First-principles data

fcc Pt(111)/trigonal BaMg₂Sb₂(0001)
functional: r2SCAN+rVV10 with HSE06 band edges
remark: this method failed a lab check: a barrier's change between two metals on one substrate
electron barrier: 0.468 eV
hole barrier: 0.698 eV

cubic FeCo(110)/rock-salt NiO(100)
functional: r2SCAN+rVV10 with HSE06 band edges
remark: this method failed a lab check: a barrier's change between two metals on one substrate
electron barrier: 2.53 eV
hole barrier: 2.10 eV

In0.5Ga0.5Sb/In0.375Al0.625As0.5Sb0.5 on GaSb(001)
functional: HSE06 with spin–orbit coupling
electron barrier from the first layer into the second: 0.228 eV
hole barrier from the first layer into the second: 0.635 eV
computed first layer's gap: 0.328 eV
computed second layer's gap: 1.19 eV

Zr₂W (C2/m), on the lattice of Ti2W
functional: GGA-PBEsol
remark: without LO-TO splitting
highest zone-center phonon frequency: 255 cm⁻¹

full-Heusler Fe₂VAl, conduction electrons
functional: r2SCAN with spin–orbit coupling
remark: The undoped crystal's own electrons and holes change the coefficient by 10 μV/K or more up to 10¹⁹ per cm³ at 300 K, up to 10²⁰ at 600 K and up to 10²⁰ at 900 K, and the second set's often at heavier doping and lower temperature too. Those values hang on the gap, and on giving electrons and holes the same relaxation time
Seebeck coefficient at 900 K (doping 1e+18 per cm³): -65 μV/K
Seebeck coefficient at 900 K (doping 1e+19 per cm³): -76 μV/K
Seebeck coefficient at 900 K (doping 1e+20 per cm³): -141 μV/K
Seebeck coefficient at 900 K (doping 1e+21 per cm³): -103 μV/K

ZrCoSn (P-62m), (10-10)-oriented surface, terminated by half a plane of ZrCoSn, with Sn beneath
functional: r2SCAN meta-GGA
surface energy: 1.81 J/m²

Cu3NiS4 (I-42m)
functional: HSE06 hybrid DFT
computed band gap: 0.00 eV

Cr₃CAs (Cmcm)
functional: r2SCAN meta-GGA
mean Bader charge (Cr): 0.96 e
mean Bader charge (C): -1.66 e
mean Bader charge (As): -1.23 e

MgSb₂Te₄ (R-3m)
functional: diffusion Monte Carlo on cohesion (with LDA's fixed nodes)
cohesive energy by diffusion Monte Carlo: 2.78 eV per atom

Ca₂MgO₃ (P-3m1), point defect v(O), site 2d at 1/3 2/3 0.85, in the growth that favours it most
functional: r2SCAN with HSE06 band edges
remark: further charges may be stable
formation energy with Fermi level in mid gap: 0.11 eV

Sc₂MgTi (P4/mmm)
functional: r2SCAN meta-GGA
mean Bader basin volume (Sc): 16.4 Å³
mean Bader basin volume (Mg): 24.4 Å³
mean Bader basin volume (Ti): 32.4 Å³

palmierite-type K₂Sr(SO₄)₂
functional: r2SCAN shifted to the HSE06 gap
refractive index at long wavelengths: 1.60
electronic permittivity: 2.57
refractive index at 589 nm: 1.61
birefringence at long wavelengths: 0.001
birefringence at 589 nm: 0.001
Abbe number: 86
measured: refractive index = 1.569 (kalistrontite, at 589 nm)

Y₂NiRh₂ (Immm)
functional: r2SCAN meta-GGA
field gradient Vzz (Rh): 12.0 ×10²¹ V/m²
field gradient's asymmetry (Rh): 0.82

Al2Te2S (Cc)
functional: r2SCAN+rVV10
net magnetic moment: 0.00 μB per atom

Pb2MgPuO6 (P21/c)
functional: r2SCAN+U
volume: 14.1 Å³ per atom

antifluorite Mg₂Ge
functional: r2SCAN meta-GGA
rms displacement along one axis at 0 K (Mg): 0.059 Å
rms displacement along one axis at 0 K (Ge): 0.042 Å